First-principles data

a half-Heusler MgLiAs(110) slab was studied in r2SCAN+rVV10, where its surface energy γ equals 0.85 J/m2.
Within r²SCAN, a Nb2O3F3(01-12) slab (space group #166) (terminated by a half layer of OF, with Nb beneath) is found to have a work function of 5.13 eV.
Within rVV10, C12H9NOS2 (space group #14) (remark: doubtful: the cell isn't fully relaxed) is found to have a computed electronic band gap of 2.47 eV.
LiCaRhH6 (space group F-43m) was studied in r2SCAN shifted to the HSE06 gap, where its direct absorption edge (α = 10 μm⁻¹) equals 5.43 eV, its optical absorption coefficient for vertical transitions at a wavelength of 589 nm equals 0.00 per μm and its ideal solar cell efficiency for a 0.5 μm thick absorber with direct absorption only equals 0.0 %.
PbBaTl2Cl6 (space group #14) was studied in r2SCAN+rVV10, where its heat of formation equals -1.76 eV/atom.
Within r²SCAN, Ca2Mg5Zn4 (space group Immm) is found to have an electron population outside the atomic regions per formula unit of 0.27.
Within GGA-PBEsol, Al3ScBN5 (space group #8) is found to have a volume of 10.1 Å³/atom.
Negative charge carriers (e⁻) in chalcopyrite MgGeP2 was studied in r2SCAN+SOC, where its (S²σ/τ)_max at T = 300 K equals 12 ×10¹⁰ W/(m K² s), its (S²σ/τ)_max at T = 600 K equals 37 ×10¹⁰ W/(m K² s) and its (S²σ/τ)_max at T = 900 K equals 71 ×10¹⁰ W/(m K² s).